Simulation summary

At the r2SCAN+rVV10 level, Fr3RbSe2 in P-4m2 shows an E<sub>form</sub> of -1.21 eV per atom.

At the r2SCAN meta-GGA level, W<sub>4</sub>VTi in C2/m shows an E<sub>form</sub> of -0.07 eV per atom.

At the r2SCAN+rVV10 level, Sn<sub>3</sub>AgTe<sub>4</sub> in I4/mmm shows an E<sub>form</sub> of -0.22 eV per atom.

According to RPA@r2SCAN, LiMgNiPb in F-43m (remark: doubtful: it includes the strain energy of another functional's geometry) has an E<sub>form</sub> of -0.21 eV per atom.

At the r2SCAN+U level, V2O3 in Ibca shows an E<sub>form</sub> of -2.52 eV per atom. Experiment gives V2O3 (R-3c) a formation enthalpy of -296 kcal/mol, or -2.57 eV/atom (298 K).

According to r2SCAN meta-GGA, TaHf<sub>2</sub>MnN<sub>5</sub> in C2 has an E<sub>form</sub> of -1.43 eV per atom.

According to r2SCAN meta-GGA, TaZrSrBaO<sub>6</sub> in P4/nmm has an E<sub>form</sub> of -3.36 eV per atom.

At the r2SCAN meta-GGA level, IrMg<sub>2</sub>Y in Cmcm shows an E<sub>form</sub> of -0.51 eV per atom.

According to r2SCAN+rVV10, Ru<sub>2</sub>P<sub>2</sub>Se in Pbcn has an E<sub>form</sub> of -0.42 eV per atom.

According to r2SCAN meta-GGA, TiCaTeO<sub>6</sub> in P312 has an E<sub>form</sub> of -2.44 eV per atom.

At the optB88-vdW level, KPF<sub>6</sub> in R-3 shows an E<sub>form</sub> of -2.90 eV per atom. Experimentally, KPF6 (phase not stated) has a formation enthalpy of -2337 kJ/mol.

According to r2SCAN meta-GGA, GaRh<sub>6</sub>Ru in P4/mmm has an E<sub>form</sub> of -0.17 eV per atom.

According to r2SCAN meta-GGA, Na2O in Fm-3m has an E<sub>form</sub> of -1.34 eV per atom. In experiments on Na2O (Fm-3m), the formation enthalpy is -414.22 kJ/mol, or -1.431 eV/atom (298.15 K).

At the optB86b-vdW level, PbGe3 in R3m shows an E<sub>form</sub> of 0.20 eV per atom.

According to r2SCAN meta-GGA, Zn<sub>5</sub>HgMg<sub>2</sub>S<sub>8</sub> in P3m1 has an E<sub>form</sub> of -1.05 eV per atom.

According to r2SCAN meta-GGA, TiNb<sub>2</sub>CN<sub>2</sub> in I4/mmm has an E<sub>form</sub> of -1.24 eV per atom.